DFT results

Ga0.5Zn0.5O1.25 glass / r2SCAN+rVV10 (remark: a learned potential made the glass) / vibrational contribution to the entropy at room temperature 2.56 k_B per atom / zero-point energy 65.0 meV per atom
As0.21S0.79 glass / r2SCAN+rVV10 (remark: a learned potential made the glass) / vibrational contribution to the entropy at room temperature 4.03 k_B per atom / zero-point energy 40.4 meV per atom